BaInSnH (P3m1)
functional: PBEsol
ΔHf: -0.51 eV atom⁻¹

ZrNbMoIr (F-43m)
functional: r2SCAN
ΔHf: -0.49 eV atom⁻¹

TaSnSb (Fddd, orthorhombic)
functional: r2SCAN
ΔHf: -0.08 eV atom⁻¹

RbDy2Ag3Te5 (Cmcm, orthorhombic)
functional: r2SCAN+rVV10
ΔHf: -1.03 eV atom⁻¹